Calculated properties

We ran DFT-PBE on Pr$_2$Ni$_5$B$_4$ [C2/m] and found that its volume of the unit cell is 277.0 Å³ and its number of atoms in the cell is 22.

We ran DFT-PBEsol on CrFeIr$_2$ [P2/m] and found that its unit cell volume (8 atoms) is 99.50 Å³.

We ran PET-OMAD-S (machine-learned potential) on Hf$_2$Pd [I4/mmm] and found that its volume of the conventional unit cell (Z = 2) is 113.3 Å³.

We ran DFT-PBE on PdNiGeSi [Pmn2$_1$] and found that its cell volume V is 115.8 Å³ and its number of atoms in the cell is 8.

When SrCaAuP [F$\bar{4}$3m] is calculated with DFT (r2SCAN), the unit-cell volume (16 atoms) is 394.7 Å³.

When IrCuCd$_4$Al$_2$ [R3m] is calculated with DFT-PBEsol, the conventional cell volume (hexagonal axes) is 457.9 Å³, the number of formula units Z is 3 and the volume per atom is 19.08 Å³.

We ran DFT (r2SCAN) on Cu5O2(SeO3)2Cl2 [P-1] and found that its cell volume V (Z = 1) is 243.8 Å³.

We ran DFT-PBEsol on ThOF$_2$ [Pmmn] and found that its conventional cell volume is 99.28 Å³ and its number of atoms in the cell is 8.

We ran DFT-PBEsol on Na4MoWO8 [F-43m] and found that its cell volume V (56 atoms) is 755.1 Å³.

We ran rVV10 on C5H5Br2N [Pca21] and found that its volume of the conventional unit cell is 677.6 Å³ and its number of formula units Z is 4.

When AgCuAl$_6$ [P4/mmm] is calculated with PET-MAD-S 1.6 (machine-learned potential), the conventional cell volume is 122.5 Å³ and the number of formula units Z is 1.

When AgHg2GaS4 [I-42m] is calculated with DFT (LDA), the cell volume V is 360.9 Å³ and the number of formula units Z is 2.